1. AgHg2AlTe4 (silver mercury aluminum telluride) (Pmn2_1, No. 31): HSE06+D3 net moment 0.00 μB/formula unit
2. RbNiCl3 (P63/mmc): WC (remark: other calculations of this phase find no net moment) net moment 2.0 μB/formula unit